Simulation summary

## NiB (Cmcm, No. 63)
HSE06 hybrid DFT results
DOS within ~0.2 eV of E_F: 0.181 states/eV per atom
average Fermi velocity: 7.465 10⁵ m/s

## MgY3C (Pm-3m, No. 221), uniaxial strain ε = +3% along [110]
SevenNet-0 (machine-learned potential) results
strain energy per atom: 4.727 meV per atom
stress along the uniaxial loading direction (positive for tension): 2.071 GPa

## CuPd3O6 (P1, No. 1)
r²SCAN + SOC results
μ₀M_spin: 0.10 T

## P21/c Pd7Se2(100) on P63/mmc Li3P(0001)
r²SCAN+rVV10 results
d_min (film–substrate): 2.27 Å
interfacial dipole energy: 2.36 eV

## ZnBeGe2N4 (I-4, No. 82), (110) face, terminated by ZnGeN2 over N, from the bulk band edges
HSE06 hybrid DFT results
valence band maximum below the vacuum level: 6.43 eV

## Bi2S2Te (R3m, No. 160)
DD-r²SCANH results
calculated minimum direct energy gap: 0.917 eV

## Sr2Ni6Sn (C2/m, No. 12), uniaxial strain ε = +0.5% along [100]
HSE03 results
calculated bandgap: 0.00 eV

## Cs2RbCl3 (P-3m1, No. 164)
r2SCAN meta-GGA results
remark: without LO-TO splitting
top zone-centre optical mode: 147 cm⁻¹

## C17H21BrO (P21)
r²SCAN+rVV10 shifted to the HSE06 gap results
n(589 nm) at 29° from the a axis: 1.64
b-axis refractive index at 589 nm: 1.73
refractive index n for 589 nm light polarised at 30° to the c axis: 1.83

## SrAgZnSn2 (I-4m2, No. 119)
r2SCAN meta-GGA results
bulk resistivity times mean free path along the axis where the product is largest: 30.7 ×10⁻¹⁶ Ω m²

## V (Fddd, No. 70)
r2SCAN meta-GGA results
imaginary part of the dielectric constant due to interband transitions at 0.5 eV: 49
imaginary part of the dielectric constant due to interband transitions at 0.75 eV: 40
imaginary part of the dielectric constant due to interband transitions at 1 eV: 34
imaginary part of the dielectric constant due to interband transitions at 1.25 eV: 32
imaginary part of the dielectric constant due to interband transitions at 1.5 eV: 28
imaginary part of the dielectric constant due to interband transitions at 2 eV: 27

## Ti2CTe2 (P-3m1, No. 164)
r²SCAN+rVV10 results
unscreened Drude plasma energy: 3.86 eV
minimum unscreened ħω_p over polarizations: 1.68 eV
lowest plasmon excitation energy: 6.84 eV
solar absorptance at zero transmittance: 48 %
luminous transmittance T_lum for a 10 nm thin film: 30 %
hyperbolic window width: 0.34 eV

## Na2LiMnAs2 (Ibam, No. 72)
r²SCAN + SOC results
magnetocrystalline anisotropy constant: 0.43 MJ/m³
anisotropy energy E_ani: 0.33 meV per magnetic atom
μ₀H_a: 2.9 T
κ (magnetic hardness): 1.95
theoretical (BH)_max: 28 kJ/m³
μ₀M_spin: 0.38 T

## AgC3N2H6S (P-1, No. 2), vacant H site (Va_H), Wyckoff site 2i, x = 0.4, y = 0.34, z = 0.5
r²SCAN+rVV10 with HSE06 band edges results
remark: further charges may be stable
zero-phonon line energy E_ZPL for capture of an electron by the defect with charge +1: 2.49 eV
Franck–Condon shift for electron capture at charge +1: 1.19 eV
mean energy of the phonons coupled to electron capture by a center of charge +1: 107 meV
classical barrier for electron capture by multiphonon emission at a center of charge +1: 0.35 eV
luminescence band maximum for radiative capture of an electron by the defect with charge +1: 1.30 eV
photoluminescence linewidth at room temperature for recombination of a conduction-band electron with the defect in charge state +1: 0.86 eV

## Pnma TiSi(001) on P63/mmc Co(0001)
r²SCAN+rVV10 results
ideal work of separation: 3.43 J m⁻²
d_min (film–substrate): 2.23 Å
contact potential difference (CPD): -1.11 eV

## La5ScZn6 (Immm, No. 71)
r2SCAN meta-GGA results
hyperbolic window width: 0.00 eV
mean interband ε″ (800–2500 nm): 36